DFT results

LaAu2Zn in Cmcm by r2SCAN => average QTAIM atomic volume of La 22.4 Å³, average QTAIM atomic volume of Au 25.7 Å³, average QTAIM atomic volume of Zn 14.8 Å³
Bi2Se2IBr in Pm by vdW-DF-cx (remark: doubtful: it includes the strain energy of another functional's geometry) => enthalpy of mixing ΔH_mix from the P21/m end members BiSeI and BiSeBr 0.206 meV/atom